Computed values

DFT (PBE) gives tetragonal ZrTi₃N₄ (#123) a volume of the unit cell of 83.24 Å³ and a number of formula units Z of 1.
SevenNet-l3i5 (machine-learned potential) gives tetragonal MnFePd₃Ni₃ (#115) a unit cell volume of 105.0 Å³, a number of formula units Z of 1 and a volume per atom of 13.12 Å³.
r2SCAN meta-GGA gives trigonal UZrPN₂ (#156) a conventional cell volume (5 atoms) of 77.45 Å³.
HSE06 hybrid DFT gives orthorhombic Ti₃Fe (#71) a unit cell volume of 118.3 Å³ and a number of atoms in the cell of 8.
r2SCAN meta-GGA predicts that orthorhombic Pd₅Ag₃ (#65) has a volume of the unit cell of 251.5 Å³ and a number of formula units Z of 2.
r2SCAN meta-GGA gives orthorhombic Cs₂KMgInSn₃ (#19) a unit cell volume (32 atoms) of 1460 Å³ and a volume per atom of 45.64 Å³.
r2SCAN meta-GGA gives MgHfCoIr (F-43m) a unit cell volume (Z = 4) of 247.2 Å³.
r2SCAN meta-GGA gives marcasite-type RuSb2 (Pnnm) a unit-cell volume of 129.0 Å³ and a number of formula units Z of 2.
DFT (PBEsol) gives orthorhombic ZrIrSi (#62) a unit cell volume (12 atoms) of 189.3 Å³.
DFT (PBEsol) gives monoclinic Ga₆As₃P₂Sb (#8) a unit-cell volume of 549.3 Å³ and a number of formula units Z of 2.
r2SCAN+rVV10 gives Tl2CaUTe4 (P2/m) a unit cell volume of 279.2 Å³ and a number of formula units Z of 1.
r2SCAN+rVV10 predicts that LiZr4Rh4Cu3Sn4 (P-43m) has a conventional cell volume (Z = 1) of 265.0 Å³.
PBEsol+SOC gives orthorhombic TaRh (#51) a cell volume of 61.84 Å³ and a number of formula units Z of 2.
r2SCAN meta-GGA gives orthorhombic Hf₄CoCu₃ (#25) a unit cell volume of 131.9 Å³ and a number of atoms in the cell of 8.
PET-OMat-S (machine-learned potential) predicts that orthorhombic MgSiN₂ has a conventional cell volume of 173.7 Å³ and a number of formula units Z of 4.
DFT (PBEsol) gives monoclinic Ta₂Se₅ (#15) a unit cell volume of 651.6 Å³ and a number of atoms in the cell of 28.
rSCAN gives cubic Ta₃Ga (#223) a unit cell volume (8 atoms) of 137.5 Å³.
PET-OMat-S (machine-learned potential) gives tetragonal Mo₆CoMn₂Ni₃ (#99) a unit cell volume of 160.0 Å³ and a number of atoms in the cell of 12.
MACE-MPA-0 (machine-learned potential) predicts that orthorhombic Pt₃Pd₃Ge₂Si (#38) has a volume of the conventional unit cell (Z = 2) of 273.6 Å³.
r2SCAN meta-GGA gives tetragonal Sn₆Cd₂TeSe₇ (#139) a unit cell volume of 859.1 Å³, a number of formula units Z of 2 and a volume per atom of 26.85 Å³.
MACE-MPA-0 (machine-learned potential) predicts that tetragonal ZnHg₃SeTe₃ (#123) has a unit cell volume of 217.9 Å³ and a number of formula units Z of 1.
r2SCAN meta-GGA predicts that YScAl2O3N2 (Cmcm) has a volume of the conventional unit cell of 367.2 Å³ and a number of formula units Z of 4.
DFT (PBEsol) predicts that In2PbI3Cl3 (P1) has a volume of the conventional unit cell of 311.8 Å³, a number of formula units Z of 1 and a volume per atom of 34.64 Å³.
r2SCAN+SOC gives Pb2HgSn2S5 (R-3m) a cell volume V (hexagonal axes) of 733.7 Å³, a number of formula units Z of 3 and a volume per atom of 24.46 Å³.